First-principles data

α-aluminum(III) oxide in No. 167, carbon–germanium defect pair (C_Al–Ge_Al)
functional: PBE0
remark: C_Al–Ge_Al(-2) has rearranged away from the named sites; the host may rearrange around C_Al–Ge_Al(-2)
transition level above valence band (0/-2): 5.67 eV

ferroelectric orthorhombic hafnium(IV) oxide, magnesium–hydrogen defect pair (Mg_Hf–H_i)
functional: HSE06
transition level above valence band (-1/-3): 4.52 eV
transition level below conduction band (-1/-3): 1.57 eV

ordered AlSb0.5As0.5 in No. 122, carbon-on-arsenic substitution (C_As)
functional: r²SCAN+rVV10 with HSE06 band edges
transition level above valence band (0/-1): 0.04 eV
transition level below conduction band (0/-1): 1.79 eV

Bi3SbO7 in No. 2, vacant oxygen site (Va_O), crystallographic site 2i, (x, y, z) = (0.47, 0.38, 0.18)
functional: r²SCAN with HSE06 band edges
remark: further charges may be stable
transition level above valence band (+2/0): 2.11 eV
transition level below conduction band (+2/0): 1.42 eV

ordered Mg0.5Zn0.5S in No. 26, zinc antisite on the sulfur site (Zn_S), 2a site at (0, 0.17, 0.39)
functional: DD-RSH-CAM
remark: further charges may be stable
transition level above valence band (-1/-2): 4.63 eV
transition level below conduction band (-1/-2): 0.16 eV

ilmenite-type magnesium metasilicate, vacant magnesium site (Va_Mg)
functional: HSE06
transition level above valence band (-1/-2): 1.65 eV
transition level below conduction band (-1/-2): 6.49 eV

cesium sodium telluride CsNaTe in No. 129, antimony-on-tellurium substitution (Sb_Te)
functional: r²SCAN+rVV10 with HSE06 band edges
transition level above valence band (+1/0): 0.48 eV
transition level below conduction band (+1/0): 2.42 eV
transition level above valence band (0/-1): 1.46 eV
transition level below conduction band (0/-1): 1.44 eV

δ′-strontium metasilicate in No. 14, vacant strontium site (Va_Sr), 4e site (0.22, 0.1, 0.13)
functional: HSE06
transition level above valence band (+2/+1): 0.37 eV
transition level below conduction band (+2/+1): 6.14 eV
transition level above valence band (+1/0): 0.78 eV
transition level below conduction band (+1/0): 5.73 eV
transition level above valence band (0/-2): 1.47 eV
transition level below conduction band (0/-2): 5.03 eV

barium magnesium arsenide BaMg5As4 in No. 164, oxygen-on-arsenic substitution (O_As), Wyckoff position 2d (1/3, 2/3, 0.39)
functional: r²SCAN with HSE06 band edges
transition level above valence band (+1/0): 1.37 eV
transition level below conduction band (+1/0): 0.02 eV

BaGe2As2 in No. 105, vacant arsenic site (Va_As)
functional: r²SCAN+rVV10 with HSE06 band edges
transition level above valence band (+1/0): 0.05 eV
transition level below conduction band (+1/0): 0.65 eV
transition level above valence band (0/-1): 0.20 eV
transition level below conduction band (0/-1): 0.50 eV

Bi2Al4O9 in Pbam, Al vacancy, site 4e at 0 0 0.26
functional: HSE06
remark: further charges may be stable
transition level above valence band (-2/-3): 1.48 eV
transition level below conduction band (-2/-3): 2.62 eV

silver gold selenide Ag3AuSe2 in No. 214, bromine-on-selenium substitution (Br_Se)
functional: DD-RSH-CAM
transition level above valence band (+1/0): 0.94 eV
transition level below conduction band (+1/0): 0.00 eV

m-zirconium(IV) oxide, silver-on-zirconium substitution (Ag_Zr)
functional: r²SCAN with HSE06 band edges
transition level above valence band (-1/-2): 2.26 eV
transition level below conduction band (-1/-2): 2.95 eV

InSiTe3 in No. 12, vacant silicon site (Va_Si)
functional: r²SCAN+rVV10 with HSE06 band edges
remark: further charges may be stable
transition level above valence band (+2/0): 0.64 eV
transition level below conduction band (+2/0): 0.46 eV
transition level above valence band (0/-2): 0.93 eV
transition level below conduction band (0/-2): 0.17 eV

Lu2O2(O2) in C2/m, O vacancy, site 4i at 0.4 0 0.55
functional: DD-RSH-CAM
transition level above valence band (-3/-4): 4.81 eV
transition level below conduction band (-3/-4): 2.73 eV

hafnium(IV) silicate in No. 141, nitrogen–vacancy defect pair (N_O–Va_O)
functional: HSE06
remark: the host may rearrange around N_O–v_O(+6); N_O–v_O(+6) may not be converged
transition level above valence band (+6/+3): 0.53 eV
transition level below conduction band (+6/+3): 6.71 eV